First-principles data

Cs2PdPo2 in Immm, no. 71 by r²SCAN+rVV10 → distance between the nearest palladium and polonium atoms 2.75 angstrom, distance between the nearest cesium and polonium atoms 3.86 angstrom
ScAgTe2 in P-421m, no. 113 by DFT-PBEsol → wavenumber of the lowest-lying optical phonon at the Brillouin zone centre (negative if imaginary) 47.13 cm⁻¹
CaAu2(SO4)4 in C2/m, no. 12 by DFT (r2SCAN) → valence-band Fröhlich constant 10.8, mean polar LO phonon energy 53 meV
Mn3Sn(PO4)4 in Pm, no. 6 by r²SCAN+U → magnetization M 0.00 μ_B/atom